Computed values

amorphous (ZrO2)0.431(Ta2O5)0.198(SiO2)0.371 / r2SCAN meta-GGA (remark: a learned potential made the glass) / static relative permittivity: 13.192